Computed values

At the r²SCAN level, C36 Laves phase Zn$_{2}$Hf shows a Δa/a (%) per 1% ΔV/V of 0.33 and a % change in c per 1% change in cell volume of 0.33. At the r²SCAN level, ZnCa in No. 63 shows a Δa/a (%) per 1% ΔV/V of 0.49, a percentage b-axis strain at 1% volumetric strain of 0.32 and a % change in c per 1% change in cell volume of 0.20. According to r²SCAN, MgAlO$_{5}$P in No. 14 has a Δa/a (%) per 1% ΔV/V of 0.24, a percentage b-axis strain at 1% volumetric strain of 0.35 and a % change in c per 1% change in cell volume of 0.43. At the r²SCAN level, Fe3Ni4 in Immm shows a Δa/a (%) per 1% ΔV/V of 0.35, a percentage b-axis strain at 1% volumetric strain of 0.25 and a % change in c per 1% change in cell volume of 0.41. According to r²SCAN, ZnBaO$_{2}$ in No. 152 has a Δa/a (%) per 1% ΔV/V of 0.32 and a % change in c per 1% change in cell volume of 0.37. According to r²SCAN, AuCaAs in No. 194 has a Δa/a (%) per 1% ΔV/V of 0.19 and a % change in c per 1% change in cell volume of 0.62. According to r²SCAN, Ba3ZnRu2O9 in P63/mmc has a Δa/a (%) per 1% ΔV/V of 0.34 and a % change in c per 1% change in cell volume of 0.33. At the r²SCAN level, CrSi2 in Fddd shows a Δa/a (%) per 1% ΔV/V of 0.31, a percentage b-axis strain at 1% volumetric strain of 0.40 and a % change in c per 1% change in cell volume of 0.29. According to r²SCAN+rVV10, Sr2Ca2SbAsO in I4mm has a Δa/a (%) per 1% ΔV/V of 0.29 and a % change in c per 1% change in cell volume of 0.41. According to r²SCAN, Au$_{2}$ThGe$_{2}$ in No. 139 has a Δa/a (%) per 1% ΔV/V of 0.43 and a % change in c per 1% change in cell volume of 0.13. At the r²SCAN level, Hf$_{3}$Sr$_{4}$O$_{10}$ in No. 139 shows a Δa/a (%) per 1% ΔV/V of 0.32 and a % change in c per 1% change in cell volume of 0.35. At the r²SCAN level, Ta6Zn7 in R-3m shows a Δa/a (%) per 1% ΔV/V of 0.33 and a % change in c per 1% change in cell volume of 0.34.